compound	symmetry	method	bulk modulus B0 [GPa]
TiCoCuGa	F-43m	r2SCAN meta-GGA	156
BaLi2SiTe3Se	Cm	r2SCAN meta-GGA	29